intermetallic Nb2Mo2WAl in No. 8 by PET-OMat-S (machine-learned potential) → cell volume V 199.9 Å³, number of atoms in the cell 12, volume per atom 16.66 Å³
AlGaP2Se8 in No. 5 by MACE-MPA-0+D3(BJ) (machine-learned potential) → cell volume V 609.7 Å³, number of formula units Z 2, volume per atom 25.41 Å³
Nb5Al2C2N in No. 166 by r²SCAN → cell volume V (hexagonal axes, Z = 3) 409.8 Å³
Al2YSc3O9 in P3m1 by GGA-PBEsol → cell volume V (15 atoms) 159.1 Å³
Ag2ZnPbTe4 in I-42m by GGA-PBEsol → cell volume V 511.3 Å³, number of atoms in the cell 16
NaSr3MoO6 (sodium strontium molybdenum oxide) in No. 15 by r2SCAN+U → cell volume V 630.5 Å³, number of atoms in the cell 44, volume per atom 14.33 Å³
TiV3O8 (titanium vanadium oxide) in No. 10 by r²SCAN → cell volume V 119.6 Å³, number of atoms in the cell 12, volume per atom 9.968 Å³
ZnSnCl6 (zinc tin chloride) in No. 148 by GGA-PBEsol → cell volume V (hexagonal axes) 545.5 Å³, number of formula units Z 3
MnZr7Mo8O32 (manganese zirconium molybdenum oxide) in No. 1 by HSE → cell volume V 514.1 Å³, number of atoms in the cell 48
intermetallic NbIrPb in No. 216 by PET-MAD-S 1.6 (machine-learned potential) → cell volume V (Z = 4) 249.4 Å³, volume per atom 20.78 Å³
Sc2GaN3 (scandium gallium nitride) in No. 164 by GGA-PBEsol → cell volume V 63.57 Å³, number of formula units Z 1
rutile SnO2 in P42/mnm by GGA-PBE → cell volume V (Z = 2) 75.52 Å³, volume per atom 12.59 Å³
intermetallic Ta2Mn3Be in No. 166 by GGA-PBEsol → cell volume V (hexagonal axes) 220.9 Å³, number of formula units Z 3
SrCoOTe in No. 63 by GGA-PBEsol → cell volume V 331.5 Å³, number of atoms in the cell 16, volume per atom 20.72 Å³
CsRbLiSb (cesium rubidium lithium antimonide) in No. 11 by r²SCAN → cell volume V (Z = 2) 331.2 Å³
SnGeTe2 in No. 6 by PET-OMat-S (machine-learned potential) → cell volume V 125.4 Å³, number of atoms in the cell 4
D022 VNi3 in I4/mmm by LDA → cell volume V 83.46 Å³, number of formula units Z 2
K2PtAs2 in Cmcm by r²SCAN → cell volume V 562.8 Å³, number of formula units Z 4, volume per atom 28.14 Å³
Ba3SrTa2O9 (barium strontium tantalum oxide) in No. 164 by HSE → cell volume V 233.8 Å³, number of formula units Z 1
MgNiAsCl in No. 187 by PET-OMat-S (machine-learned potential) → cell volume V 86.66 Å³, number of formula units Z 1, volume per atom 21.66 Å³
ZrBi in P63/mmc by r2SCAN+rVV10 → cell volume V (Z = 2) 108.2 Å³
NiZn6Al6Ge4P12 in I-43m by r²SCAN → cell volume V 1161 Å³, number of atoms in the cell 58
LaInC in P4/nmm by r²SCAN → cell volume V (6 atoms) 147.9 Å³
Ti2GaN (titanium gallium nitride) in No. 166 by r2SCAN+D3(BJ)-ATM → cell volume V (hexagonal axes, 12 atoms) 153.6 Å³